Computed values

vdW-DF-C09 gives HP1-S2Si (-1.2% uniaxial strain along [001]) a CBM effective mass of 0.51 mₑ.
r2SCAN+rVV10 predicts that La3NSe3 (#14) has a CBM effective mass of 0.90 mₑ.
GGA-PBEsol gives CdMgO7Zn5 (#160) (at 7.5 GPa) a theoretical band-gap energy of 0.42 eV.
r²SCAN predicts that ZrPd12In3 (P4/mmm) has a shortest Pd–In distance of 2.81 Å, a Pd–Pd nearest-neighbor distance of 2.81 Å and a shortest Zr–Pd distance of 2.81 Å.
r2SCAN shifted to the HSE06 gap + spin-orbit coupling predicts that Cs6Po2Se (#71) has a theoretical absorption onset relative to the band gap of 0.30 eV, an optical absorption edge at 10 μm⁻¹ (direct transitions only) of 2.78 eV, a direct contribution to the absorption coefficient at 589 nm of 0.79 per μm and an ideal solar conversion efficiency of a 0.5 micron thick PV cell without phonon-assisted absorption of 17.3 %.
r2SCAN with HSE06 band edges predicts that the point defect V_Al in ordered Ga0.25Al0.75As (#215) (remark: further charges may be stable) has a full width at half maximum of the emission band at 300 K for electron capture at charge 0 of 0.24 eV.
PBEsol+U gives triclinic CuO4W (#2) a static εr of 17.2.
GFN1-xTB (tight binding) gives Cu substituting for Pt (6-fold site) in Pt3Se4 (I41/amd) (1 in 12) a DOS near EF (about ±0.4 eV) of 0.519 states/eV per atom.
rev-vdW-DF2 predicts that a (110) slab of Ag2Ba2Ca3 (#12) (12.6 Å film) has a WF of 2.65 eV.
r²SCAN gives Al20ThV2 (#227) a DOS at EF with SOC of 0.34 per eV per atom.
r²SCAN predicts that Au3Pt (#12) has a mean atomic volume of 16.9 Å^3/atom.
r²SCAN gives InTa3 (#123) a ρλ product along the least favorable axis of 25.7 ×10⁻¹⁶ Ω m².
r2SCAN with HSE06 band edges predicts that the point defect V_Si in BaO8P2Si (#12) (remark: further charges may be stable) has a trap level Et − Ev (-4/-3) of 4.45 eV and a trap depth Ec − Et (-4/-3) of 2.95 eV.
r²SCAN predicts that Cu3O12Pd4 (#204) has a heat of formation of -0.47 eV/atom.
r2SCAN+rVV10 gives Ba2Cl2CuO2 (#139) a mass density of 5.344 g/cm3, a mean nearest-neighbour (NN) spacing of 2.526 Å, a lattice parameter a of 4.080 Å, a lattice parameter c of 16.47 Å and an average distance from the Ba site to its 4 nearest neighbors of 2.737 Å.
r²SCAN predicts that Au4Cu2InZn (#166) has a heat of formation of -0.13 eV/atom.
r²SCAN gives Ga2SnZn2 (#164) a (ρλ)_c of 5.653 10⁻¹⁶ Ω m².
r²SCAN gives Rh2Ga3 (I4/mmm) a bare Drude plasma energy of 4.12 eV, a lowest bare plasma energy over all polarisations of 2.56 eV, a first (lowest) plasmon energy of 18.18 eV, a solar absorptance of an opaque sample of 46 %, a visible light transmittance of a 10 nm film of 32 % and a spectral extent of optical hyperbolicity of 0.00 eV.
r2SCAN+U predicts that CaO6VY2 (#1) has a heat of formation of -3.35 eV/atom.
r2SCAN+rVV10 predicts that ordered Mg0.5Cd0.5Se (#8) has a shear modulus G of 15.7 GPa, an elastic modulus (E) of 42.8 GPa, a Poisson's ratio of 0.36, a mass density of 4.50 g/cm3, a bulk modulus of 52.1 GPa and an elastic anisotropy index Aᵁ of 1.2.
r²SCAN predicts that MgPd8Sn2 (#71) has a ρλ product along the least favorable axis of 17.1 ×10⁻¹⁶ Ω m².
AK13 gives ordered HgS0.5Se0.5 (#122) (remark: doubtful: the gap is so narrow that the bands may be inverted) a CBM effective mass of 0.03 mₑ.
r2SCAN+U gives O24P5W4 (#9) a saturation magnetic polarisation Js of 0.024 T.
HSE predicts that C22H30N4O12Zn3 (#2) has a theoretical band-gap energy of 3.20 eV.
r²SCAN gives Hf2InNi4Zn (#164) a real dielectric function ε1(633 nm) of -0.43 and an imaginary part of the dielectric constant at a wavelength of 633 nm of 14.
r²SCAN predicts that the (10-11) surface of CaPt5 (P6/mmm) (ending in half a plane of Pt over Pt and CaPt2) has a directionally averaged tensile surface stress of 1.6 N/m.
r2SCAN+rVV10 with HSE06 band edges predicts that the point defect Mg_Cu in CdCu2GeSe2Te2 (#42) has a trap level Et − Ev (0/+1) of 0.59 eV and a trap depth Ec − Et (0/+1) of 0.02 eV.
HSE gives CaCu2S4Si (#121) a theoretical minimum direct energy gap of 3.23 eV and a theoretical fundamental gap including spin–orbit effects of 3.04 eV.
HSE predicts that Cl3RbSr (#62) has an optical permittivity ε_opt of 2.43, a refractive index of 1.56, an optical anisotropy Δn of 0.007, an electronic zero-frequency reflectivity R(0) of 0.048 and an electronic polarizability of 12.5 Å³ per formula unit.
r²SCAN gives melilite-type Be2F7LiNa2 (remark: signs depend on the cell's orientation) an ionic contribution to the clamped EO tensor element r41 of 0.24 pm/V and an ionic contribution to the clamped EO tensor element r63 of -0.05 pm/V.
r²SCAN gives the Mössbauer hyperfine parameters of 99Ru in La2RuSn4 (#38) a Ru isomer shift relative to Ru metal of -0.49 mm/s, a Ru Mössbauer quadrupole coupling constant e²qQ of -0.27 mm/s, a Vzz at the Ru nucleus of -3.45 ×10²¹ V/m² and a ruthenium electric field gradient (EFG) asymmetry parameter of 0.23.
r²SCAN gives Cu2Pd8Sb (#12) an imaginary dielectric function ε2 (interband only) at 0.5 eV of 87, an imaginary dielectric function ε2 (interband only) at 0.75 eV of 63, an imaginary dielectric function ε2 (interband only) at 1 eV of 47, an imaginary dielectric function ε2 (interband only) at 1.25 eV of 35, an imaginary dielectric function ε2 (interband only) at 1.5 eV of 28 and an imaginary dielectric function ε2 (interband only) at 2 eV of 19.